First-principles data

o-hafnium dioxide (Pca21), La_{Hf}-La_{Hf} pair by HSE06 → (0/2-) level relative to the valence band maximum 1.02 eV, (0/2-) level's depth below the conduction band minimum 5.07 eV
AlB6Nb2 (P6/mmm), in the MgNb2B6 lattice by LDA → DOS near EF (about ±0.2 eV) 0.245 states/eV per atom
zinc-blende boron monoarsenide, chromium interstitial migration, singly positive, unpaired electrons: 5 by HSE06 (remark: this method missed its lab check) → energy barrier for migration in three dimensions 1.69 eV
CdCs2F6Na (Fm-3m) by r²SCAN → ⟨q_Bader⟩(Cs) 0.92 e, ⟨q_Bader⟩(Na) 0.91 e, ⟨q_Bader⟩(Cd) 1.62 e, ⟨q_Bader⟩(F) -0.73 e
BaPTe3 (P21/c) by r²SCAN+rVV10 → elastic stiffness C46 -5.9 GPa
CoMg2O4 (P4122) by r²SCAN+U → rigidity modulus 75 GPa, elastic modulus 197 GPa
BaAuGa2Sn (I4mm) by r²SCAN → imaginary dielectric function ε2 (interband only) at 3 eV 15, imaginary dielectric function ε2 (interband only) at 5 eV 5.8
AuIn4Pd15 (P4/mmm) by r²SCAN → indium 5p occupation number per atom 1.9, DOS-weighted average of E − EF over occupied In 5p states -3.64 eV
O7P2PdSr (Imma) by r²SCAN + spin-orbit coupling (remark: The undoped crystal's own electrons and holes change the coefficient by 10 μV/K or more up to 10¹⁹ per cm³ at 900 K, and the second set's often at heavier doping and lower temperature too. Those values hang on the gap, and on giving electrons and holes the same relaxation time. r2SCAN usually makes a gap too narrow. HSE06 gives these bands a gap of 2.55 eV) → intrinsic Seebeck coefficient along the a axis at 600 K 761 μV/K, intrinsic Seebeck coefficient along the a axis at 900 K 544 μV/K, undoped b-axis Seebeck coefficient at 600 K -640 μV/K, undoped b-axis Seebeck coefficient at 900 K -507 μV/K, Sc (undoped, 600 K) -882 μV/K, Sc (undoped, 900 K) -620 μV/K
Li2ZnGeS4 (Pc) by HSE06 → theoretical electronic band gap 3.9 eV [expt.: band gap 3.49 eV (β, monoclinic)]
dimagnesium nickel tetrahydride (Mg2NiH4) (C2/c), for T = 300 K by r²SCAN → median MFP of heat-carrying phonons 17 nm, v_median of heat-carrying phonons 3.2 km/s, median phonon lifetime (heat-carrying modes) 5.0 ps
Cu2I6Te (R-3) by rVV10 (remark: doubtful) → hole effective mass mh* harmonically averaged over directions 0.483 mₑ
AgAlGeO4 (I-4) by r²SCAN (remark: signs depend on the cell's orientation) → NLO coefficient d31 -0.49 pm/V, NLO coefficient d14 0.24 pm/V
Ag3NbS2Se2 (Cmm2) by HSE06 → theoretical electronic band gap 2.3 eV
Be2N3P (Cmc21), V_{Be} defect, growth conditions most conducive to defect formation by r²SCAN with HSE06 band edges → formation energy (charge +2, Fermi level at VBM) 4.31 eV, formation energy (charge -1, Fermi level at VBM) 6.67 eV, formation energy (charge -2, Fermi level at VBM) 9.23 eV
LaO4Y (Cm) by OFR2 → cell volume per atom 14 A^3/atom
KCdCl3 (Pnma), (100) surface, ending in Cl over K, from the bulk band edges by HSE06 → surface electron affinity (EA) 3.1 eV
Mo2S3Te (P3m1) by r²SCAN+rVV10 shifted to the HSE06 gap → no(589 nm) 5.83, index of refraction for c-polarized light (589 nm) 3.60
Cl6MoRb3 (P-31c) by r²SCAN+U+rVV10 → magnetization M 0.3 μ_B/atom
AgCuIn2Se4 (I-4) by r²SCAN+rVV10 → effective mass of conduction electrons within the a–b plane 0.044 mₑ, effective mass of electrons along the crystallographic c axis 0.038 mₑ
As2CdK2Rb2 (R-3m) by r²SCAN+rVV10 → me* 0.26 mₑ
CdGaSm (P-62m) by r²SCAN → E_form -0.6 eV atom⁻¹
CsMnScSe3 (Cmcm) by r²SCAN+rVV10 → energy above hull (E_hull) 10 meV/atom, cohesive energy of the solid 4.35 eV atom⁻¹, calculated density 4.65 g/cm^3
CuIr2Sc4 (R-3m) by r²SCAN → elastic stiffness C11 175 GPa, elastic stiffness C12 95.2 GPa, elastic stiffness C13 95.0 GPa, elastic stiffness C33 171 GPa, elastic stiffness C44 52.3 GPa, elastic stiffness C14 11.9 GPa